crystal & space group & case & functional & remark & result \\
\hline
GaBiO2S & P4mm & mobile holes (h⁺) & HSE06 + spin-orbit coupling & - & Seebeck coefficient at 300 K (doping 1e+18 per cm³) 565 μV/K; Seebeck coefficient at 300 K (doping 1e+19 per cm³) 370 μV/K; Seebeck coefficient at 300 K (doping 1e+20 per cm³) 196 μV/K; Seebeck coefficient at 300 K (doping 1e+21 per cm³) 118 μV/K \\
Pb3Na6P4S16 & R3m & - & r²SCAN & - & strongest Raman line 104 cm-1; strongest Raman line percent of area 15; strongest Raman line efficiency 810 ×10⁻⁹ per cm per sr; total Raman efficiency 5400 ×10⁻⁹ per cm per sr; mean electronic permittivity 5.10 \\
Cd8PtCu3 & Pm-3m & - & HISS & - & computed band gap 0.00 eV \\
CuTmPr2S5 & Cmc21 & - & r²SCAN & 4f levels left out & energy above hull 4 meV/atom; density 5.81 g/cm³ \\
Hf6CoGa2 & P-62m & - & r²SCAN & - & nearest neighbours (Hf–Co) 2.54 Å; nearest neighbours (Hf–Ga) 2.88 Å \\
Y2CI2 & R-3m & atomically thin sheet, 1 layer & HSE06+D3 & - & electron effective mass 0.34 m_e \\
I8BrCl3 & P1 & -2.25% biaxial strain in the (100) plane & rVV10 & - & volume 38.1 Å³/atom \\
Be2CuBaF8 & C2/m & - & r2SCAN+U & - & magnetic moment 0.08 μB/atom \\